Simulation summary

crystal & symmetry & method & volume [Å3/atom] \\
\hline
Sc5HfAl6 & Immm & DFT-r2SCAN & 19 \\
Ti2MnSi3 & P63/mmc & DFT-r2SCAN & 13 \\